Simulation summary

Within PBEsol+DMFT, SmPdGe [Cmcm] is found to have a Sommerfeld coefficient γ of 7.962 mJ/(mol K²).

Within PBEsol+DMFT, Co₂LiP₂ [I4/mmm] is found to have a Sommerfeld coefficient γ of 9.940 mJ/(mol K²).

NiAu2Zn [P4mm] was studied in PBEsol+DMFT, where its Sommerfeld coefficient γ equals 5.596 mJ/(mol K²).

The (100) surface of CoNi4 [C2/m] (3.5 Å film) was studied in PBEsol+DMFT, where its Sommerfeld coefficient γ equals 223.25 mJ/(mol K²).